Task: estimate the r2SCAN meta-GGA result for TiV₂C₂ [Immm, no. 71].
Answer: density 5.22 g/cm3, energy relative to competing phases 13 meV atom⁻¹, cohesive energy 6.58 eV/atom and density of states at the Fermi energy 0.36 per eV per atom

Q: What does r2SCAN+rVV10 give for amorphous Zn64In36 oxide (remark: a learned potential made the glass)?
A: The density is 6.134 g/cm3, the tensile modulus is 96.262 GPa, the average cation coordination is 4.619, the bond length (mean) is 2.054 angstrom and the ΔE_form is -1.625 eV/atom.

Q: What does r2SCAN meta-GGA give for Lu2S3 [R-3c]?
A: The density is 6.26 g/cm3, the energy relative to competing phases is 16 meV atom⁻¹ and the cohesive energy is 5.81 eV/atom.
Measurements on Lu2S3 (R-3c) find a density of 6.26 g/cm³ (corundum).

Task: estimate the r2SCAN+rVV10 result for Al₃NTe₃ [P1̄, no. 2].
Answer: density 4.17 g/cm3, energy relative to competing phases 89 meV atom⁻¹ and cohesive energy 4.13 eV/atom

Task: estimate the DFT (PBEsol) result for Sc2Hf5N8 [I4/mmm].
Answer: density 10.18 g/cm3, energy relative to competing phases 42 meV atom⁻¹ and density of states at the Fermi energy 0.13 per eV per atom

Q: What does r2SCAN meta-GGA give for ZrWGe [P4/nmm, no. 129]?
A: The density is 10.86 g/cm3, the cohesive energy is 6.31 eV/atom and the density of states at the Fermi energy is 0.603 per eV per atom.

Q: What does r2SCAN+rVV10 give for amorphous In78Ge22 oxide (remark: a learned potential made the glass)?
A: The density is 6.318 g/cm3, the tensile modulus is 97.567 GPa, the average cation coordination is 5.364, the bond length (mean) is 2.090 angstrom and the ΔE_form is -1.780 eV/atom.

Task: estimate the r2SCAN meta-GGA result for Mn₃Fe₂ [P4₁32, no. 213].
Answer: density 7.00 g/cm3

Q: What does r2SCAN+rVV10 give for Sc₂VTe₅ [C2/m, no. 12]?
A: The density is 5.70 g/cm3, the energy relative to competing phases is 83 meV atom⁻¹, the cohesive energy is 4.26 eV/atom and the density of states at the Fermi energy is 0.39 per eV per atom.

Q: What does r2SCAN+rVV10 give for melt-quenched amorphous SiTe (remark: a learned potential made the glass)?
A: The density is 4.08 g/cm3.

Q: What does r2SCAN+rVV10 give for Ru3As2 [P21/c]?
A: The density is 10.26 g/cm3, the energy relative to competing phases is 74 meV atom⁻¹, the cohesive energy is 5.45 eV/atom and the density of states at the Fermi energy is 0.53 per eV per atom.

Task: estimate the r2SCAN meta-GGA result for NbSi2N4 [R3m].
Answer: density 4.41 g/cm3, energy relative to competing phases 112 meV atom⁻¹ and density of states at the Fermi energy 0.11 per eV per atom

Q: What does r2SCAN meta-GGA give for Ni₂Te₃O₈ [C2/c, no. 15]?
A: The density is 5.70 g/cm3, the energy relative to competing phases is -19 meV atom⁻¹ and the cohesive energy is 4.12 eV/atom.

Task: estimate the r2SCAN+rVV10 result for Na₃Li₃Sb₂ [P3̄m1, no. 164].
Answer: density 2.89 g/cm3, energy relative to competing phases 14 meV atom⁻¹ and cohesive energy 2.38 eV/atom

Q: What does r2SCAN meta-GGA give for Mn₄AlSi₃ [R3, no. 146]?
A: The density is 5.57 g/cm3, the energy relative to competing phases is 55 meV atom⁻¹, the cohesive energy is 4.11 eV/atom and the density of states at the Fermi energy is 0.34 per eV per atom.

Q: What does r2SCAN meta-GGA give for melt-quenched amorphous tungsten-iron-phosphorus-nitrogen (64 at.% W, 18 at.% Fe, 11 at.% P and 7 at.% N) (remark: a learned potential made the glass)?
A: The density is 15.344 g/cm3, the mean coordination number (MCN) is 11.747, the bond length (mean) is 2.737 angstrom and the ΔE_form is 0.191 eV/atom.

Task: estimate the r2SCAN meta-GGA result for GdIn₃O₆ [P2₁/c, no. 14].
Answer: density 7.53 g/cm3, energy relative to competing phases 31 meV atom⁻¹ and cohesive energy 5.12 eV/atom

Task: estimate the r2SCAN+rVV10 result for melt-quenched amorphous silver-antimony-selenium-sulfur (20 at.% Ag, 23 at.% Sb, 7 at.% Se and 50 at.% S) (remark: a learned potential made the glass).
Answer: density 4.896 g/cm3, tensile modulus 27.958 GPa, bond length (mean) 2.564 angstrom and ΔE_form -0.121 eV/atom

Task: estimate the r2SCAN+rVV10 result for melt-quenched amorphous phosphorus-selenium (11 at.% P and 89 at.% Se) (remark: a learned potential made the glass).
Answer: density 4.03 g/cm3

Task: estimate the r2SCAN meta-GGA result for Ag₄Mo₂O₉ [P1̄, no. 2].
Answer: density 6.47 g/cm3

Task: estimate the r2SCAN meta-GGA result for PdIn2 [Fm-3m].
Answer: density 8.54 g/cm3, energy relative to competing phases 9 meV atom⁻¹, cohesive energy 3.45 eV/atom and density of states at the Fermi energy 0.37 per eV per atom

Task: estimate the r2SCAN+rVV10 result for Ba₄InN [Cmcm, no. 63].
Answer: density 4.92 g/cm3

Q: What does r2SCAN meta-GGA give for Mn3Ge [I4mm]?
A: The density is 7.16 g/cm3.

Task: estimate the r2SCAN+rVV10 result for Y₅Se₄S [R3̄m, no. 166].
Answer: density 5.70 g/cm3, energy relative to competing phases 11 meV atom⁻¹, cohesive energy 5.65 eV/atom and density of states at the Fermi energy 0.50 per eV per atom